CaScCu2Ga2 (P-3m1, no. 164) by DFT-PBEsol -> cell volume V 108.0 Å³, number of formula units Z 1